r²SCAN+rVV10 run on CaAl4O7 (calcium aluminum oxide) (space group C2/c) finished: cell volume V (Z = 4) = 591.8 Å³, volume per atom = 12.33 Å³
rVV10 run on Hf3S5Te (space group P3m1) finished: cell volume V = 216.3 Å³, number of formula units Z = 1
r²SCAN+rVV10 run on Ba3Ag2S4 (space group C2/m) finished: cell volume V (Z = 2) = 471.8 Å³
r²SCAN run on Sn3Ge (tin germanide) (space group Pna21) finished: cell volume V = 511.0 Å³, number of formula units Z = 4